Computed values

According to SevenNet-0 (machine-learned potential), RuAu7 (I4/mmm) (remark: doubtful) has a Debye temperature Θ_D from the average sound velocity of 113.7 K.
According to DFT-r2SCAN, AgRaSCl (#129) has a Debye temperature Θ_D from the average sound velocity of 170.9 K.
At the MACE-MPA-0 (machine-learned potential) level, RbGaGeBrCl5 (P1) shows a Debye temperature Θ_D from the average sound velocity of 144.9 K.
According to DFT-PBEsol, AlZnPSe (#160) has a Debye temperature Θ_D from the average sound velocity of 369.1 K.
According to DFT-PBEsol, Ru6NbSi5 (#65) has a Debye temperature Θ_D from the average sound velocity of 472.3 K.
According to EAM (force field), Pd5Fe (#65) has a Debye temperature Θ_D from the average sound velocity of 304.4 K.
At the DFT-PBEsol level, MgCdZnHgTe4 (Pmm2) shows a Debye temperature Θ_D from the average sound velocity of 167.5 K and a hole effective mass (harmonic mean over directions) of 0.170 m0.
According to DFT-PBEsol, TiNb5 (C2/m) has a Debye temperature Θ_D from the average sound velocity of 250.9 K.